Crystal	Space group	Functional	μh (best axis, full matrix elements) [cm² V⁻¹ s⁻¹]	Magnitude of the thermoelectric power α for hole doping of 10¹⁸ cm⁻³ within that model [μV/K]	Density of states effective mass m*d of holes from HSE06 bands [m_e]	Electron weighted mobility μw (mobility × DOS mass^(3/2)) [cm² V⁻¹ s⁻¹]	Hole weighted mobility μw (mobility × DOS mass^(3/2)) [cm² V⁻¹ s⁻¹]	Ambipolar mobility [cm² V⁻¹ s⁻¹]
CdAg2SiTeS3	Cm, #8	PBEsol, with HSE06's band energies	39	550	1.82	35	52	39.9